compound & space group & theory & result \\
\hline
Ca2Ni3CuSi2 & P3m1 & PBEsol & unit cell volume (8 atoms) 133.4 Å³ \\
NbTeF$_{2}$ & P4/mmm & r2SCAN+rVV10 & unit cell volume 339.8 Å³; number of formula units Z 4 \\
CsCl-type AlY & - & r²SCAN & unit cell volume 46.72 Å³; number of formula units Z 1 \\
KTP-type RTP & - & BLYP & unit cell volume 949.1 Å³; number of atoms in the cell 64 \\
MgPbSn2Te4 & P2/m & PET-OMAD-S (machine-learned potential) & unit cell volume 243.9 Å³; number of formula units Z 1 \\
lanthanum monoantimonide & F$\bar{4}$3m & PBEsol & unit cell volume (8 atoms) 370.4 Å³; volume per atom 46.30 Å³ \\
ZnCaTeO$_{5}$ & C2/c & PBEsol & unit cell volume 415.7 Å³; number of atoms in the cell 32 \\
MnYSi & P4/nmm & PET-OMat-S (machine-learned potential) & unit cell volume 110.1 Å³; number of formula units Z 2; volume per atom 18.36 Å³ \\